Calculated properties

With MACE-MPA-0 (machine-learned potential), we obtain for tetragonal lead titanate a unit cell volume (5 atoms) of 72.17 Å³.

Calculations on barium orthogermanate in #139 with r2SCAN+D3(BJ)-ATM yield a unit cell volume (14 atoms) of 206.1 Å³ and a volume per atom of 14.72 Å³.

With rev-vdW-DF2, we obtain for Ga2 Ge2 Se5 in #164 a unit cell volume of 200.0 Å³ and a number of atoms in the cell of 9.

Calculations on Hg4 S1 Se1 Te6 Zn4 in #8 with DFT (PBEsol) yield a unit cell volume of 940.3 Å³ and a number of formula units Z of 2.

With DFT (PBEsol), we obtain for rutile tin dioxide in #136 a unit cell volume of 72.69 Å³, a number of formula units Z of 2 and a volume per atom of 12.12 Å³.

Calculations on Ag1 F4 Ni1 in #14 with r2SCAN+rVV10 yield a unit cell volume (12 atoms) of 139.8 Å³.

Calculations on ordered SrZr0.5Hf0.5O3 in #87 with DFT (PBEsol) yield a unit cell volume (20 atoms) of 271.8 Å³.

Calculations on Al2 Si1 in #71 with r2SCAN meta-GGA yield a unit cell volume of 90.36 Å³, a number of formula units Z of 2 and a volume per atom of 15.06 Å³.